Within PBEsol+DMFT, CoPt [R-3m] (at 9 GPa) is found to have a Sommerfeld coefficient γ of 40.78 mJ/(mol K²).
Within r2SCAN+U, FeO8Rh3Zn2 [R-3m, no. 166] is found to have a S_vib at 50 K of 11 J/(mol K), a S_vib at 100 K of 52 J/(mol K), a S_vib at 200 K of 151 J/(mol K), a S_vib at 298 K of 244 J/(mol K), a S_vib at 600 K of 451 J/(mol K) and a S_vib at 1000 K of 620 J/(mol K).
Au2Ba4Sr [Ima2, no. 46] was studied in r²SCAN, where its distance to the convex hull equals 58 meV atom⁻¹, its E_coh equals 2.84 eV/atom, its density of states at the Fermi level equals 0.80 per eV per atom, its unrenormalized Sommerfeld coefficient γ_0 equals 13.23 mJ/(mol K²), its volumetric mass density equals 5.02 g/cm³ and its formation energy E_f calculated with spin–orbit coupling (SOC) equals -0.438 eV/atom.
Within r²SCAN, N12Rb7Se [R-3, no. 148] is found to have a distance to the convex hull of 37 meV atom⁻¹, an E_coh of 3.57 eV/atom, a density of states at the Fermi level of 0.38 per eV per atom, an unrenormalized Sommerfeld coefficient γ_0 of 18.0 mJ/(mol K²) and a volumetric mass density of 3.22 g/cm³.
BaCo4InO7 [P1] was studied in r2SCAN+U, where its S_vib at 50 K equals 32 J/(mol K), its S_vib at 100 K equals 99 J/(mol K), its S_vib at 200 K equals 221 J/(mol K), its S_vib at 298 K equals 317 J/(mol K), its S_vib at 600 K equals 519 J/(mol K) and its S_vib at 1000 K equals 679 J/(mol K).
O3RuSr [Imma, no. 74] was studied in PBEsol+DMFT, where its Sommerfeld coefficient γ equals 38.635 mJ/(mol K²). When O3RuSr (Pnma) is measured, the Sommerfeld coefficient is 33 mJ/(mol K²).
Within r²SCAN, LaSi10 [P63/mmc, no. 194] is found to have a distance to the convex hull of 281 meV atom⁻¹, an E_coh of 4.51 eV/atom, a density of states at the Fermi level of 0.32 per eV per atom, an unrenormalized Sommerfeld coefficient γ_0 of 8.4 mJ/(mol K²) and a volumetric mass density of 3.68 g/cm³.
Within r²SCAN, FrLiCmO3 [Cmcm, no. 63] is found to have a distance to the convex hull of 0.0 meV atom⁻¹, a density of states at the Fermi level of 0.41 per eV per atom, an unrenormalized Sommerfeld coefficient γ_0 of 1.17 ×10⁻⁴ k_B/K per atom, a volumetric mass density of 8.17 g/cm³, a net magnetisation of 6 μB per formula unit and a formation energy E_f calculated with spin–orbit coupling (SOC) of -2.380 eV/atom.